{"formula": "LaAuSnTe3", "sg": "P21/m", "xc": "r2SCAN+rVV10", "La 5d orbital occupancy per atom": 2.0, "La 4f orbital occupancy per atom": 0.2, "occupied La 4f band center relative to the valence band maximum [eV]": -1.71, "Au 5d orbital occupancy per atom": 9.7, "occupied Au 5d band center relative to the valence band maximum [eV]": -4.38, "Sn 5s orbital occupancy per atom": 1.9}
{"formula": "NbPt₆Ti₅", "sg": "Cmmm", "xc": "r²SCAN", "Ti 3d orbital occupancy per atom": 2.9, "centre of gravity of the occupied Ti 3d states with respect to the Fermi energy [eV]": -2.09, "Nb 4d orbital occupancy per atom": 4.4, "centre of gravity of the occupied Nb 4d states with respect to the Fermi energy [eV]": -2.47, "Pt 5d orbital occupancy per atom": 8.9, "centre of gravity of the occupied Pt 5d states with respect to the Fermi energy [eV]": -4.20}
{"formula": "HfKRhS₃", "sg": "P2₁/m", "xc": "r²SCAN", "K 3p orbital occupancy per atom": 6.0, "centre of gravity of the occupied K 3p states with respect to the Fermi energy [eV]": -14.45, "Rh 4d orbital occupancy per atom": 8.1, "centre of gravity of the occupied Rh 4d states with respect to the Fermi energy [eV]": -2.82, "Hf 5d orbital occupancy per atom": 2.7, "S 3p orbital occupancy per atom": 4.7}
{"formula": "SbSn₃Ti₁₂", "sg": "Pmmm", "xc": "r²SCAN", "Ti 3d orbital occupancy per atom": 3.0, "centre of gravity of the occupied Ti 3d states with respect to the Fermi energy [eV]": -1.41, "Sn 5s orbital occupancy per atom": 1.3, "centre of gravity of the occupied Sn 5s states with respect to the Fermi energy [eV]": -8.40, "Sn 5p orbital occupancy per atom": 3.4, "centre of gravity of the occupied Sn 5p states with respect to the Fermi energy [eV]": -3.10}